First-principles data

r²SCAN gives Al3B20Hf7 (space group P6/mmm, No. 191) a magnetic moment of 0.00 μB/atom.
r2SCAN with HSE06 band edges gives the Cr_{Zr} defect in B6O18Sr7Zr (space group R-3, No. 148) (under the most favorable growth conditions for the defect) a defect formation energy E^f for a mid-gap Fermi level of -0.26 eV.
r2SCAN-L gives AgZn6Zr (space group P4/mmm, No. 123) a calculated band gap of 0.00 eV.
r²SCAN gives AuGeSc (space group P6_3mc, No. 186) a phonon free energy Fph(50 K) of 27 meV atom⁻¹, a phonon free energy Fph(100 K) of 22 meV atom⁻¹, a phonon free energy Fph(200 K) of 0.0 meV atom⁻¹, a phonon free energy Fph(298 K) of -33 meV atom⁻¹, a phonon free energy Fph(600 K) of -178 meV atom⁻¹ and a phonon free energy Fph(1000 K) of -431 meV atom⁻¹.
LAK predicts that lutetium monosilicide (LuSi) (space group Cmcm, No. 63) has an E_form of -0.75 eV per atom.
r²SCAN predicts that AlIn3O6 (space group R-3, No. 148) has an average volume per atom of 11.8 A^3/atom.
r²SCAN predicts that Al3RhSc2 (space group P6_3/mmc, No. 194) has a distance between the nearest rhodium and aluminum atoms of 2.60 Å and a distance between the nearest scandium and aluminum atoms of 3.01 Å.
r²SCAN predicts that Pd4V5W3 (space group I4mm, No. 107) (I4mm ordered phase, 50% dissimilar pairs) has a cell length a of 4.274 Å, a c-axis length of 19.05 Å, a ρ_calc of 11.76 g/cm^3 and an avg. NN distance rNN of 2.614 Å.
r2SCAN+rVV10 gives Cd3In2Se6 (space group R3, No. 146) a bulk elastic modulus of 34 GPa.
PET-MAD-S 1.6 (machine-learned potential) predicts that Mo5Ti4 (space group I4/mmm, No. 139) has a VRH shear modulus G of 39.87 GPa, a Young's modulus E in the Hill approximation of 109.7 GPa, a C11 of 203.6 GPa, a C12 of 129.8 GPa, a C13 of 102.7 GPa and a C33 of 252.3 GPa.
r2SCAN+SOC predicts that holes in the valence band of magnesium monosulfide (MgS) (space group R3m, No. 160) has a 600 K Seebeck coefficient when doped to 1e+18 carriers per cubic centimeter of 716 uV/K, a 600 K Seebeck coefficient when doped to 1e+19 carriers per cubic centimeter of 519 uV/K, a 600 K Seebeck coefficient when doped to 1e+20 carriers per cubic centimeter of 327 uV/K and a 600 K Seebeck coefficient when doped to 1e+21 carriers per cubic centimeter of 174 uV/K.
r2SCAN shifted to the HSE06 gap predicts that PbYAgS3 (space group C2/m) has a refractive index n (λ → ∞) of 2.81, an optical dielectric constant of 7.92, a refractive index at 589 nm of 3.13, a zero-frequency electronic birefringence Δn(0) of 0.184, a birefringence value (Δn) at λ = 589 nm of 0.360 and a direct absorption onset at α = 1 μm⁻¹ of 2.30 eV.